Computed values

The (100) facet of CuUPO [P4/nmm, #129] (3.7 Å thick) was studied in DFT-HSE06 (remark: doubtful: it includes the strain energy of another functional's geometry), where its surface formation energy equals 1.21 J/m2.
The (031) facet of CrVNb [Imma, #74] was studied in DFT-r2SCAN, where its surface formation energy equals 2.93 J/m2.